Formula & Symmetry & Case & Functional & Electronic specific-heat coefficient γ [mJ/(mol K²)] \\
\hline
orthorhombic LiCuN & Pmn2₁ & - & PBEsol+DMFT & 1.944 \\
cubic Hf₃MoC₄ & Pm3̄m & - & PBEsol+DMFT & 7.112 \\
tetragonal Co₂NiIn₃ & I4/mmm & I4/mmm-ordered, unlike-pair fraction 56% & PBEsol+DMFT & 24.840 \\
cubic ScHfRuCo & F4̄3m & - & PBEsol+DMFT & 4.872 \\
cubic nickel germanide (NiGe) & P2₁3 & - & PBEsol+DMFT & 1.114 \\
hexagonal Sc₆MnAs₂ & P6̄2m & - & PBEsol+DMFT & 11.709 \\
tetragonal VMo₄GeSi₂ (101) & I4/mcm & 4.3 Å thick layer & PBEsol+DMFT & 10.928 \\
orthorhombic Pd₆AgAl₂ & Fmmm & - & PBEsol+DMFT & 6.039 \\
RuPt2Au & R-3m & (11-20) surface, 4.1 Å film & PBEsol+DMFT & 18.556 \\
hexagonal W₃TiC₄ & P6̄m2 & - & PBEsol+DMFT & 12.576 \\
VRhAs & - & (100) film, approx. thickness 12 Å, P instead of the outermost As & PBEsol+DMFT & 8.739 \\
NbNiGe & Pnma & - & PBEsol+DMFT & 4.800 \\
La₂PdCuO₆ & - & (11-20) film, approx. thickness 8 Å, S instead of the outermost O & PBEsol+DMFT & 7.06 \\
orthorhombic Ru₃Pt & Imm2 & fixed Ru₃Ni cell & PBEsol+DMFT & 10.464 \\
monoclinic Cu₃AlNi₂O₆ & C2/m & - & PBEsol+DMFT & 60.67 \\
orthorhombic Nb₂WHfO₈ & Cmmm & - & PBEsol+DMFT & 23.57 \\